We ran HSE06 hybrid DFT on Si incorporated on the Ga sublattice neighboring Si incorporated on the In sublattice in CuAu-I ordered InGaAs2 [P-4m2] (an ordered alloy) (remark: Si_Ga–Si_In(+2) can rearrange into a lower defect) and found that its total magnetisation (charge state +2) is 0 μ_B.
When Si on Hf's site next to Sr on Hf's site in HfO2 [Pca21] is calculated with HSE06 hybrid DFT (remark: the host may rearrange around Si_Hf–Sr_Hf(0)), the total magnetisation (charge state 0) is 0 μ_B.
We ran HSE06 hybrid DFT on Hf incorporated on the Al sublattice neighboring Zn incorporated on the Al sublattice in wurtzite AlN and found that its total magnetisation (charge state +1) is 1 μ_B, its total magnetisation (charge state 0) is 0 μ_B and its total magnetisation (charge state -1) is 1 μ_B.
When Sb on Ge's site next to a vacancy of Ge in rutile GeO2 [P42/mnm] is calculated with HSE06 hybrid DFT (remark: the host may rearrange around Sb_Ge–v_Ge(0)), the total magnetisation (charge state 0) is 1 μ_B.
When La on Zr's site next to Ta on Hf's site in HfZrO4 [Pc] (an ordered alloy) is calculated with HSE06 hybrid DFT (remark: some electrons of La_Zr–Ta_Hf(-4) may be the host's own), the total magnetisation (charge state -4) is 0 μ_B.
We ran HSE06 hybrid DFT on Al incorporated on the Zr sublattice neighboring Al incorporated on the Zr sublattice in baddeleyite (ZrO2) (remark: the host may rearrange around Al_Zr–Al_Zr(+1); a lower state of Al_Zr–Al_Zr(+1) may be missing) and found that its total magnetisation (charge state +1) is 1 μ_B.
When Sc incorporated on the Si sublattice neighboring a Si antisite on the C site in 4H-SiC is calculated with HSE06 hybrid DFT (remark: Sc_Si–Si_C(+4) may not be converged), the total magnetisation (charge state +4) is 1 μ_B.
We ran HSE06 hybrid DFT on O incorporated on the P sublattice neighboring a P vacancy defect in zincblende InP (remark: the host may rearrange around O_P–v_P(+2)) and found that its total magnetisation (charge state +2) is 0 μ_B.